Simulation summary

At the r²SCAN level, Au₂BaSe₄Si (C222₁) shows an electronic permittivity of 7.03.
At the linear response in PBEsol level, BeCu₄Nd (P6̄m2) shows an electron-phonon coupling λ of 0.56.
At the r²SCAN level, CaPbTe₂ (R3̄m) shows an energy of formation of -1.19 eV/atom.
At the r²SCAN level, the (001) surface of Zr3Co (Cmcm) (ending in Zr over ZrCo) shows a tensile surface stress averaged over directions of -0.1 N/m.